## zinc-blende CdO
PBEsol+D3 results
unit cell volume (Z = 4): 127.9 Å³
volume per atom: 15.98 Å³

## SnGe<sub>4</sub>Pb<sub>7</sub> [No. 156]
DFT-r2SCAN results
unit cell volume (Z = 1): 343.1 Å³

## MgAgAl [No. 74]
DFT-r2SCAN results
unit cell volume: 216.6 Å³
number of atoms in the cell: 12

## Ir3Si2 [P-3m1]
DFT-PBEsol results
unit cell volume: 70.05 Å³
number of formula units Z: 1
volume per atom: 14.01 Å³